First-principles data

Compound & Space group & System & Method & Remark & Thermopower at 600 K for a doping level of 1e+18 cm⁻³ [μV K⁻¹] & Thermopower at 600 K for a doping level of 1e+19 cm⁻³ [μV K⁻¹] & Thermopower at 600 K for a doping level of 1e+20 cm⁻³ [μV K⁻¹] & Thermopower at 600 K for a doping level of 1e+21 cm⁻³ [μV K⁻¹] \\
\hline
CsH$_{5}$P$_{2}$O$_{6}$ & No. 15 & conduction electrons & HSE06 + SOC & - & -675 & -477 & -283 & -109 \\
Cd$_{3}$Se$_{2}$S & No. 9 & free holes & r²SCAN + SOC & - & 632 & 435 & 246 & 104 \\
InGa2N3 & Cc & holes & HSE06 + SOC & - & 712 & 514 & 319 & 142 \\
SrB$_{2}$S$_{4}$ & No. 148 & free holes & HSE06 + SOC & - & 766 & 568 & 370 & 176 \\
Ba$_{2}$LiSi$_{3}$ & No. 70 & conduction electrons & HSE06 + SOC & - & -116 & -251 & -273 & -109 \\
cubic NiAs$_{2}$ & - & conduction electrons & r²SCAN + SOC & The undoped crystal's own electrons and holes change the coefficient by 10 μV/K or more up to 10²¹ per cm³ at 300 K, up to 10²¹ at 600 K and up to 10²¹ at 900 K, and the second set's often at heavier doping and lower temperature too. Those values, of which some even have their sign reversed, hang on the overlap, and on giving electrons and holes the same relaxation time. r2SCAN can close a real gap. HSE06 gives these bands no gap & 40 & 40 & 38 & 9 \\
NbTl$_{3}$S$_{4}$ & No. 217 & free holes & r²SCAN + SOC & - & 730 & 532 & 335 & 144 \\
Ag$_{2}$GeTeS$_{2}$ & No. 44 & conduction electrons & HSE06 + SOC & - & -460 & -285 & -170 & -49 \\
Ga$_{2}$MgBa$_{2}$P$_{4}$ & No. 12 & free holes & r²SCAN + SOC & The undoped crystal's own electrons and holes change the coefficient by 10 μV/K or more up to 10¹⁹ per cm³ at 600 K and up to 10²⁰ at 900 K, and the second set's often at heavier doping and lower temperature too. Those values, of which some even have their sign reversed, hang on the gap, and on giving electrons and holes the same relaxation time. r2SCAN usually makes a gap too narrow. HSE06 gives these bands a gap of 0.91 eV & 189 & 473 & 292 & 106 \\
ZnHfPN & No. 166 & free holes & HSE06 + SOC & - & 537 & 345 & 172 & 37 \\
ordered HgSn$_{0.5}$Si$_{0.5}$P$_{2}$ & No. 82 & free holes & HSE06 + SOC & - & 638 & 441 & 252 & 102 \\
Ag$_{5}$PO$_{4}$Se & No. 129 & free holes & HSE06 + SOC & - & 663 & 465 & 272 & 112 \\